orthorhombic La3NiZn3 [Imm2] by r2SCAN => volume 24 Å³/atom
orthorhombic EuY2S4 [Pnma] by r2SCAN => volume 24 Å³/atom
rhombohedral ZnSn(BO3)2 [R-3] by HSE06 => volume 10 Å³/atom
monoclinic Hf2N2O [C2/m] by CHGNet 0.3.0 (machine-learned potential) => volume 12 Å³/atom
monoclinic Ag5Br4Cl2 [C2/m] by r²SCAN+rVV10 => volume 25 Å³/atom
orthorhombic ordered Hf0.5Zr0.5Si2 [Amm2] by r2SCAN => volume 16 Å³/atom
monoclinic La4AgTe3 [P2/c] by r²SCAN+rVV10 => volume 33 Å³/atom
La2ZnAl3 [R-3m] by HSE06 => volume 22 Å³/atom
orthorhombic Sr2CaONF [Imm2] by r2SCAN => volume 17 Å³/atom
monoclinic Al3Np(BO3)4 [C2] by r2SCAN => volume 9 Å³/atom
Ti3WZn2 [P4/mmm] by HSE06 => volume 16 Å³/atom
rhombohedral CsCrSe2 [R3m] by r2SCAN => volume 26 Å³/atom
monoclinic PtSeS [P2_1/m] by r²SCAN+rVV10 => volume 20 Å³/atom
tetragonal Rb2ZrClI5 [I4mm] by r²SCAN+rVV10+SOC => volume 40 Å³/atom
chalcopyrite CdSnAs2, +1.6% equibiaxial strain in (110) by HSE06 => volume 29 Å³/atom
trigonal SrCa2P2 [P-3m1] by PET-OMat-S+D3(BJ) (machine-learned potential) => volume 28 Å³/atom